Calculated properties

Calculations on rhombohedral Al2Li2O5V in R3m, No. 160 with r²SCAN+U yield a net magnetic moment of 0.0 μB/atom.
With r2SCAN, we obtain for K2MoOBr5 in I4mm a net magnetic moment of 0.1 μB/atom.
Calculations on cubic CoInPtSc in F-43m, No. 216 with r2SCAN yield a net magnetic moment of 0.0 μB/atom.
With r²SCAN+rVV10, we obtain for trigonal Se6SnTi2 in P-31m, No. 162 a net magnetic moment of 0.0 μB/atom.